DFT results

Al<sub>2</sub>Na<sub>2</sub>Se<sub>3</sub>S (C2, monoclinic) by r2SCAN+rVV10 → unit-cell volume (16 atoms) 394.7 Å³, volume per atom 24.67 Å³
hexagonal palladium monotelluride by vdW-DF3-opt1 → unit cell volume 85.47 Å³, number of atoms in the cell 4
zinc monoxide (ZnO) by PET-OMat-S+D3(BJ) (machine-learned potential) → unit-cell volume 48.53 Å³, number of atoms in the cell 4
Ir<sub>4</sub>CoMn<sub>3</sub> (P-3m1, trigonal) by DFT (r2SCAN) → cell volume V (8 atoms) 109.2 Å³
Sn<sub>2</sub>Cu<sub>2</sub>AgNi<sub>3</sub> (R3m, rhombohedral) by MACE-MPA-0 (machine-learned potential) → volume of the unit cell (hexagonal axes) 345.5 Å³, number of formula units Z 3, volume per atom 14.40 Å³
cadmium(II) telluride (CdTe) by bond-order (force field) → unit cell volume (Z = 4) 272.7 Å³
ScNi2P2 (I4/mmm) by DFT (r2SCAN) → unit cell volume (10 atoms) 129.1 Å³
Ga<sub>16</sub>AsN<sub>15</sub> (P3m1, trigonal) by r2SCANh → cell volume (32 atoms) 379.2 Å³
Co<sub>2</sub>Rh<sub>3</sub>Mo (P-6m2, hexagonal) by DFT (PBEsol) → cell volume 77.88 Å³, number of atoms in the cell 6
Ga<sub>15</sub>ScS<sub>16</sub> (P3m1, trigonal) by HSE06+D3 → volume of the unit cell (32 atoms) 677.8 Å³, volume per atom 21.18 Å³
Ti<sub>2</sub>Si<sub>3</sub>C<sub>5</sub> (P3m1, trigonal) by DFT (PBEsol) → unit cell volume (Z = 1) 113.1 Å³, volume per atom 11.31 Å³
Pb<sub>2</sub>TeO<sub>5</sub> (C2/c, monoclinic) by DFT (r2SCAN) → unit cell volume (32 atoms) 474.9 Å³
ScAgSn2Se4 (P1) by PET-OMat-S (machine-learned potential) → unit cell volume 606.2 Å³, number of atoms in the cell 24
IrCoMnGe (F-43m, cubic) by DFT (r2SCAN) → conventional cell volume (16 atoms) 207.8 Å³, volume per atom 12.99 Å³
CsMgIrCl6 (P312) by DFT (PBEsol) → conventional cell volume 264.5 Å³, number of formula units Z 1, volume per atom 29.39 Å³
BaSrCu2S3 (P212121) by hybrid DFT (HSE06) → unit-cell volume 638.4 Å³, number of atoms in the cell 28, volume per atom 22.80 Å³